First-principles data

Cd6S2Te3Se (P1), in the unit cell of Hg6S2Te3Se by r²SCAN => lowest Γ-point phonon frequency excluding acoustic modes (imaginary reported as negative) 34.23 cm⁻¹
Cs2VCl4F2 (C2/m) by r2SCAN+U+rVV10 => m_h* (∥ b) 11 mₑ, valence-band hole effective mass at an angle of 9° to the reciprocal axis a* 11 mₑ, m_h* (9° from c) 16 mₑ
Cu4SnP10 (R3m), O_P center, Wyckoff 9b, (x, y, z) = (0.16, 0.84, 0.83) by r2SCAN with HSE06 band edges (remark: further charges may be stable) => zero-phonon line (ZPL) for hole capture at q = -1 0.86 eV, reorganization energy for hole capture by the q = -1 defect 0.22 eV, avg. phonon energy (h⁺ capture at q = -1) 25 meV, lower bound on the electron–phonon coupling strength (Huang–Rhys S) for hole capture at defect charge -1 8.6, classical barrier ΔE_b for non-radiative hole capture in the -1 charge state 0.47 eV, PL peak position for radiative hole capture by the -1 charge state 0.64 eV
NaCl-type scandium monoselenide, (110) surface plane, outermost layer ScSe, subsurface ScSe by r²SCAN => work function φ 3.1 eV